First-principles data

We ran r²SCAN+rVV10 on In2Sr3P4 (No. 58) (for T = 300 K) and found that its median speed of heat-carrying phonons along the lowest-κ direction is 1.6 km/s and its median τ_ph (heat carriers, lowest-κ direction) is 17 ps.